Computed values

- BaSr2MnF10 (Cmcm): PBE+U (remark: another spin order may be lower) magnetic moment 3.00 μB per formula unit
- orthorhombic PtSi (Pnma): r2SCAN meta-GGA total magnetic moment 0.00 μB/formula unit
- La5Si3 (P63/mcm): r2SCAN meta-GGA total magnetic moment 2.44 μB/formula unit
- Ba2CoTeO6 (C2/m): r2SCAN+U magnetic moment per formula unit 0.00 μB
- Rb2Sr2Ir2O9 (P-6m2): r2SCAN meta-GGA (remark: the magnetic order is undecided) magnetic moment per formula unit 0.00 μB
- V2Fe4GeSi (P4/mmm): r2SCAN meta-GGA net magnetic moment 0.00 μB/formula unit
- 1T-PtSe2: r2SCAN+D4 total magnetic moment per formula unit 0.00 μB
- RbScO2 (R-3m): r2SCAN+rVV10 magnetic moment 0.00 μB per formula unit
- EuTiO3 (I4/mcm): r2SCAN meta-GGA total spin moment per formula unit 0.00 μB
- MnSbO (P4/nmm): r2SCAN+rVV10 total magnetic moment 0.00 μB/formula unit
- Li2LaV2O7 (I4/mmm): PBE+U (remark: another spin order may be lower) net moment 1.00 μB/formula unit
- Zr6P2N (P-62m): r2SCAN meta-GGA net moment per formula unit 0.00 μB